DFT results

YCoZn4 (Pmma) by r²SCAN -> distance to the convex hull 100 meV per atom, cohesive energy per atom 2.66 eV per atom, N(E_F) 0.47 per eV per atom, Sommerfeld parameter γ from the bare DOS at E_F 6.66 mJ/(mol K²), mass per unit volume 6.99 g cm⁻³
BiNi6Ti (P4/mmm) by PBEsol+DMFT (remark: doubtful: differences from other cells or methods may come from unequal k-meshes, smearings or other settings) -> Sommerfeld parameter γ 11.720 mJ/(mol K²)
AlAuY (Pnma) by r²SCAN -> distance to the convex hull 0.0 meV per atom, cohesive energy per atom 4.60 eV per atom, N(E_F) 0.51 per eV per atom, Sommerfeld parameter γ from the bare DOS at E_F 3.57 mJ/(mol K²), mass per unit volume 8.35 g cm⁻³, formation enthalpy with spin-orbit coupling -0.922 eV per atom
Mg2SeS (P-4m2) by r²SCAN -> C_V at 50 K 21.6 J/(mol K), C_V at 100 K 49.2 J/(mol K), C_V at 200 K 79.6 J/(mol K), C_V at 298 K 89.6 J/(mol K), C_V at 600 K 97.2 J/(mol K), C_V at 1000 K 98.8 J/(mol K)